Computed values

triclinic NbS3
functional: r²SCAN + spin-orbit coupling
remark: The undoped crystal's own electrons and holes change the coefficient by 10 μV/K or more up to 10¹⁹ per cm³ at 600 K and up to 10²⁰ at 900 K, and the second set's often at heavier doping and lower temperature too. Those values, of which some even have their sign reversed, hang on the gap, and on giving electrons and holes the same relaxation time. r2SCAN usually makes a gap too narrow. HSE06 gives these bands a gap of 1.09 eV
intrinsic thermopower at 300 K with a scattering rate proportional to the density of states: -781 μV/K
intrinsic thermopower at 600 K with a scattering rate proportional to the density of states: -423 μV/K
intrinsic thermopower at 900 K with a scattering rate proportional to the density of states: -307 μV/K

Sb6S3Se2Te4 in Cm, sheet, 2 layers
functional: PET-OMAD-S+D3(BJ) (machine-learned potential)
cleaving energy: 0.68 J/m²

CaMg3O4 in Cmmm, #65
functional: r2SCAN meta-GGA
dν/dP of the highest-wavenumber mode: 4.6 cm-1/GPa
Grüneisen parameter γi of the highest-wavenumber mode: 1.16
γ_min for phonon modes with ω ≥ 50 cm-1: 0.94
elastic bulk modulus: 149 GPa

ordered W0.25Mo0.75Se2 in P-6m2, #187, at a temperature of 600 K
functional: r²SCAN+rVV10
median free path of the heat carriers: 62 nm
median velocity of the phonons responsible for heat conduction: 2.8 km s⁻¹
τ_median of heat-conducting phonons: 18 ps